Compound	Space group	Method	Formation energy [eV atom⁻¹]
KNaBeF<sub>4</sub>	P2<sub>1</sub>/m	r²SCAN	-3.27